Computed values

Formula  Symmetry  Case  experiment  Method  Result
PbCuMn2Cl8  Cmmm, no. 65  -  -  r²SCAN+U+rVV10 shifted to the HSE06 gap  theoretical absorption onset energy minus bandgap 0.04 eV; photon energy hν at the 10 per micron onset of direct absorption 2.13 eV; direct-transition absorption coefficient α(589 nm) 8.4 per μm; limiting efficiency of a 0.5-micrometre-thick solar cell based on the direct absorption spectrum 27.3 %
CsSbS2  P2_1/c, no. 14  using the r2SCAN-rVV10 relaxed structure  -  DD-r²SCANH with spin-orbit coupling  theoretical E_gap 3.17 eV
Rb2CO3 (rubidium carbonate)  P2_1/c, no. 14  -  density = 3.47 g/cm³  r2SCAN meta-GGA  modulus of rigidity (G) 10.8 GPa; elastic modulus 28.1 GPa; Poisson's ratio 0.30; density ρ 3.56 g/cm^3; inverse volume compressibility 18.2 GPa; universal elastic anisotropy (A_U) 3.8
TlWOCl4  C2/m, no. 12  -  -  r²SCAN+U+rVV10  theoretical min. direct gap 0.76 eV; theoretical E_g (with SOC) 0.77 eV